First-principles data

| Compound | Symmetry | Case | Functional | Remark | Result |
|---|---|---|---|---|---|
| zircon-type terbium arsenate | - | - | r2SCAN | - | Pugh's ratio B/G 2.42; v_l 5.98 km s⁻¹; speed of sound (transverse waves) 3.08 km s⁻¹; mean acoustic wave velocity 3.45 km s⁻¹; θ_Debye 435 K; minimum lattice thermal conductivity 1.2 W/(m K) |
| La6SiP2S3 | No. 12 | - | r2SCAN+rVV10 | - | formation energy per atom -2.01 eV per atom |
| Y7ScO12 | No. 15 | n-type conduction | r2SCAN with spin–orbit coupling | - | Seebeck coefficient (1e+18 cm⁻³ doping, 600 K) -527 μV K⁻¹; Seebeck coefficient (1e+19 cm⁻³ doping, 600 K) -331 μV K⁻¹; Seebeck coefficient (1e+20 cm⁻³ doping, 600 K) -151 μV K⁻¹; Seebeck coefficient (1e+21 cm⁻³ doping, 600 K) -34 μV K⁻¹ |
| MnCoRh2 | No. 123 | - | r2SCAN | - | magnitude of the Co quadrupole coupling constant 14.7 MHz; highest Co NQR frequency 3.14 MHz; V_zz at the Rh nucleus 1.51 ×10²¹ V/m²; η of the EFG at Rh 0.22 |
| Sr2ZrIrO6 | Fm-3m | - | r2SCAN | - | closest Ir–O contact distance 1.98 Å; closest Zr–O contact distance 2.06 Å; closest Sr–O contact distance 2.85 Å |
| PrNi2Sn2 | I4/mmm | - | r2SCAN | - | unscreened free-electron (Drude) plasma energy 4.77 eV; minimum unscreened ħω_p over polarizations 4.42 eV; lowest plasmon frequency 12.85 eV; solar-weighted absorptance of an optically thick sample 48 %; luminous transmittance of a 10 nm thick film 37 %; spectral width of the hyperbolic regime 0.00 eV |
| ordered Hg0.25Zn0.75O | No. 6 | (100) surface | r2SCAN | - | E_surf 0.79 J m⁻² |
| Mn2PdBi2 | P3m1 | - | r2SCAN+rVV10 | - | formation energy per atom -0.19 eV per atom |
| Ca2Rh3O8 | No. 12 | - | r2SCAN | - | elastic constant C44 52.8 GPa; elastic constant C55 52.3 GPa; elastic constant C66 25.8 GPa; elastic constant C15 -4.9 GPa; elastic constant C25 -0.4 GPa; elastic constant C35 -7.8 GPa |
| SnPb4SeTe4 | No. 12 | [001] axis strained by +2%, remaining dimensions unchanged | SG4 | - | E_strain 2.548 meV per atom; σ (uniaxial, tension positive) 1.300 GPa |
| Zr3Ir on amorphous HfO2 | - | - | r2SCAN with HSE06 band edges | a learned potential made the glass; doubtful | p-type Schottky barrier 4.35 eV |
| HfPd5Ge | No. 123 | - | r2SCAN | - | formation energy per atom -0.74 eV per atom |